ordered Sr0.5Ca1.5Sn in Pmc21, No. 26 by DFT-r2SCAN (remark: signs depend on the cell's orientation) => e15 0.16 C/m2, e24 -0.12 C/m2, e31 0.02 C/m2, e32 -0.17 C/m2, e33 0.15 C/m2
Al2Fe3O12Si3 in Cc, No. 9 by r²SCAN+U and HSE06 (remark: signs depend on the cell's orientation) => e31 0.03 C/m2, e32 0.08 C/m2, e33 0.09 C/m2, e35 0.07 C/m2
InIrMgZr in F-43m, No. 216 by DFT-r2SCAN (remark: signs depend on the cell's orientation) => e14 -0.70 C/m2
NaNbS6 in Cc, No. 9 by DFT-r2SCAN (remark: signs depend on the cell's orientation) => e31 0.22 C/m2, e32 -0.01 C/m2, e33 0.01 C/m2, e35 -0.02 C/m2
Ag2CdS3SeSi in Cm, No. 8 by DFT-r2SCAN (remark: signs depend on the cell's orientation) => e31 0.25 C/m2, e32 -0.27 C/m2, e33 -0.01 C/m2, e35 0.02 C/m2
O10SrV4 in Cm, No. 8 by r²SCAN+U and HSE06 (remark: signs depend on the cell's orientation) => e11 1.94 C/m2, e12 -0.69 C/m2, e13 -0.10 C/m2, e15 0.35 C/m2, e24 0.05 C/m2, e26 -0.01 C/m2
Mg3S2Se in Cc, No. 9 by DFT-r2SCAN (remark: signs depend on the cell's orientation) => e31 0.16 C/m2, e32 0.16 C/m2, e33 -0.32 C/m2, e35 0.00 C/m2